| Crystal | Symmetry | System | measured | Method | Remark | Result |
|---|---|---|---|---|---|---|
| trivanadium silicide contact to aluminum nitride (0001̄) | - | - | - | r²SCAN with HSE06 band edges | this method failed its lab check | electron barrier 2.43 eV; hole barrier 3.18 eV |
| HfTiSe₄ | P2/m | - | - | rVV10 | - | lowest optical phonon at the zone centre (negative if imaginary) -82.89 cm⁻¹ |
| ScTiIrZn | F4̄3m | 193Ir Mössbauer spectrum | - | r2SCAN meta-GGA | - | isomer shift against Ir metal (Ir) 1.91 mm/s; quadrupole splitting (Ir) 0.00 mm/s |
| Cd4Be3Si3O12Te | P-43n | at 600 K | - | r2SCAN meta-GGA | - | median free path (heat carriers) 59 nm; median speed (heat carriers) 2.4 km/s; median lifetime (heat carriers) 17 ps |
| L12 MnNi3 | Pm-3m | - | saturation moment per atom = 1.02 μB (Cu3Au type (L1_2)) | r²SCAN+SOC | - | net magnetic moment 1.38 μB per atom |
| BaRu₂Si₂ | I4/mmm | - | - | r2SCAN meta-GGA | - | quadrupole coupling size (Ru) 99.3 MHz; highest NQR line (Ru) 29.8 MHz; field gradient Vzz (Si) 4.32 ×10²¹ V/m²; field gradient's asymmetry (Si) 0.00 |
| Ni₉Ge₂Si | P4/mmm | - | - | r2SCAN meta-GGA | - | absorption of a small sphere in water (400 to 700 nm) 17 μm²/μm³; absorption of a small sphere in water (700 to 1350 nm) 2.2 μm²/μm³ |
| MnRhPtSn | F4̄3m | - | - | AM05 | - | density of states within about 0.2 eV of the Fermi level 0.743 states/eV per atom; mean Fermi velocity 4.373 10⁵ m/s; spin polarisation near the Fermi level -28.09 %; largest spin moment on one atom 3.814 μB |
| Y2SnAs | Cmcm | - | - | r²SCAN+rVV10 | - | field gradient Vzz (Sn) -17.0 ×10²¹ V/m²; field gradient's asymmetry (Sn) 0.59; field gradient Vzz (As) -6.15 ×10²¹ V/m²; field gradient's asymmetry (As) 0.06; quadrupole coupling size (As) 46.3 MHz; highest NQR line (As) 23.1 MHz |
| CsErCdTe3 | Cmcm | Cd vacancy, in the growth that favours it most | - | r²SCAN+rVV10 with HSE06 band edges | - | formation energy with Fermi level at valence band top (charge +2) 1.70 eV; formation energy with Fermi level at valence band top (charge 0) 1.24 eV; formation energy with Fermi level at valence band top (charge -1) 1.60 eV; formation energy with Fermi level at valence band top (charge -2) 2.36 eV |
| LaGeTe3 | P-31m | - | - | MACE-MPA-0+D3(BJ) (machine-learned potential) | - | shear modulus (Hill average) 11.95 GPa; Young's modulus (Hill average) 31.41 GPa; elastic constant C11 48.48 GPa; elastic constant C12 16.25 GPa; elastic constant C13 19.61 GPa; elastic constant C33 45.00 GPa |
| Ca₂SnBi₆ | C2/m | - | - | r²SCAN+rVV10 | - | shear modulus 16.5 GPa; Young's modulus 43.0 GPa; Poisson ratio 0.31; density 8.68 g/cm³; hydrostatic bulk modulus 35.9 GPa; universal anisotropy index 1.5 |
| InNpCl5 | C2/c | - | - | HSE06 hybrid DFT | - | theoretical least direct gap 2.50 eV |
| MgCd₇Te₈ | F4̄3m | - | - | HSE06 with spin–orbit coupling | - | undoped conductivity over relaxation time (900 K) 0.00046 ×10¹⁸ per Ω m s |
| Y2ScSnC | P4/mmm | - | - | r2SCAN meta-GGA | - | elastic constant (C11) 199 GPa; elastic constant (C12) 31.2 GPa; elastic constant (C13) 42.3 GPa; elastic constant (C33) 203 GPa; elastic constant (C44) 73.3 GPa; elastic constant (C66) 56.5 GPa |
| RbKAuAs | P2₁/m | - | - | r2SCAN meta-GGA | doubtful | static dielectric constant 11.3 |
| LiGaCl₃Br | P1 | - | - | DFT (PBEsol) | - | elastic Debye temperature 113.3 K |
| CsMgZn₃As₃ | Pmm2 | - | - | r2SCAN meta-GGA | - | lowest optical phonon at the zone centre (negative if imaginary) 44.29 cm⁻¹ |
| Rb₂SiH₆ | Fm3̄m | (111)-plane biaxial strain: -2% | - | r²SCAN0 | - | theoretical band gap 4.20 eV |
| MgTa₂(P₂O₇)₃ | P2₁/c | - | - | r2SCAN meta-GGA | - | quadrupole coupling size (Ta) 427 MHz; highest NQR line (Ta) 86.6 MHz |
| Zr₂AgAl | P4/mmm | neutral Al interstitial, 32-atom supercell | - | DFT (PBEsol) | - | density of states within about 0.4 eV of the Fermi level 0.697 states/eV per atom |
| SrBi6O4(PO4)4 | P-1 | Sr on Bi's site, site 2i at 0.44 0.79 0.08 | - | r²SCAN with HSE06 band edges | further charges may be stable | zero phonon line (electron capture at charge 0) 4.09 eV; relaxation energy (electron capture at charge 0) 1.31 eV; mean phonon energy (electron capture at charge 0) 42 meV; lower bound on the Huang Rhys factor (electron capture at charge 0) 31.7; classical barrier to nonradiative capture (electron capture at charge 0) 1.46 eV; emission peak if radiative (electron capture at charge 0) 2.77 eV |
| C18H20Au2N8 | P-1 | - | - | r²SCAN+rVV10 | - | elastic constant (C45) -10.8 GPa; elastic constant (C46) -2.2 GPa; elastic constant (C56) 1.7 GPa |
| Sr₃Ga₃Ge₂NbO₁₄ | P321 | - | - | r2SCAN meta-GGA | - | bulk over shear modulus 2.16; longitudinal sound speed 5.73 km/s; transverse sound speed 3.07 km/s; mean sound speed 3.42 km/s; Debye temperature 427 K; minimum lattice thermal conductivity 1.2 W/(m K) |
| MoSeS on MoSe2 | - | - | - | r²SCAN+rVV10 | - | binding energy 17.43 meV/Å²; spacing 3.462 Å; interface dipole 0.07 eV |
| inverse perovskite Sr₃GeO | Pnma | T/K = 600 | - | r²SCAN+rVV10 | - | cubic forces at classical thermal displacements percent of harmonic 24; four phonon percent of heat carrying phonons scattering 21; tunnelling percent of conductivity 31 |
| TiMoMn₄ | F4̄3m | (001)-plane biaxial strain: -0.8% | - | DFT (PBEsol) | - | energy relative to the unstrained cell 1.439 meV/atom; mean in-plane stress, positive in tension -2.258 GPa |
| SrAlCmO₄ | I4mm | - | - | r2SCAN meta-GGA | - | distance to the next valence band of its spin 0.05 eV |
| C₁₀H₁₆Cl₄Se | C2/c | - | - | HSE06 hybrid DFT | - | theoretical band gap 4.71 eV |
| CaSn₂Se₃ | C2/m | - | - | OFR2 | doubtful | mean electron effective mass 0.18 electron masses |
| LaMgCu₂Al | I4̄m2 | - | - | r2SCAN meta-GGA | elastically unstable | elastic constant (C11) 74.5 GPa; elastic constant (C12) 78.3 GPa; elastic constant (C13) 66.3 GPa; elastic constant (C33) 83.4 GPa; elastic constant (C44) 34.0 GPa; elastic constant (C66) 10.4 GPa |
| InGaPSb | P3m1 | - | - | PBEsol+SOC | - | density of states within about 0.2 eV of the Fermi level 0.136 states/eV per atom |